First-principles data

| Crystal | Symmetry | Case | Functional | Remark | Defect formation enthalpy with the Fermi energy at midgap [eV] |
|---|---|---|---|---|---|
| chalcopyrite CuAlS2 | I-42d, #122 | Cu self-interstitial, defect formation energy minimized over growth conditions | r2SCAN with HSE06 band edges | further charges may be stable | 2.02 |
| tetragonal Bi2MgO6 | P42/mnm, #136 | Bi monovacancy, host decomposition products as atomic reservoirs | r2SCAN with HSE06 band edges | further charges may be stable | 2.75 |
| cubic diamond (C) | - | W interstitial defect, defect formation energy minimized over growth conditions | r2SCAN with HSE06 band edges | - | 23.03 |
| alpha-AlF3 | R-3c | F vacancy, in the growth that favours it most | r2SCAN with HSE06 band edges | - | 0.02 |
| GaAlN2 | Pmc21 | Al on Ga's site, in the growth that favours it most | r2SCAN with HSE06 band edges | - | -0.06 |
| Co3InSnS2 | R-3m | Br on S's site, in the growth that favours it most | r2SCAN with HSE06 band edges | - | 1.60 |
| zinc-blende CdS | F-43m | interstitial Cd, in the growth that favours it most | r2SCAN with HSE06 band edges | further charges may be stable | 0.60 |
| rhombohedral HgGa4P4Se | R3m, #160 | F substituting for Se, defect formation energy minimized over growth conditions | r2SCAN with HSE06 band edges | - | 0.21 |